Calculated properties

compound; symmetry; method; conventional cell volume (Z = 4) [Å³]; volume per atom [Å³]
Mg2ZrAu; #40; r2SCAN meta-GGA; 318.6; 19.91